compound	space group	functional	result
Am₂BrF₄	R3̄m, no. 166	r²SCAN	site moments (Am) 5.89 μB
Cr₂AuTe₄	Fd3̄m, no. 227	r²SCAN+rVV10	site moments (Au) -0.07 μB; site moments (Cr) 3.10 μB; site moments (Te) -0.16 μB